When conduction electrons in Ag$_3$S$_3$Y in R-3 is calculated with HSE06 with spin–orbit coupling, the peak τ-scaled power factor σS²/τ at room temperature under the constraint abs(S) ≥ 100 μV K⁻¹ is 2.6 ×10¹⁰ W/(m K² s).